At the mTASK level, AuLiTi (I4mm) (remark: not the ground state) shows a calculated energy band gap of 0.00 eV.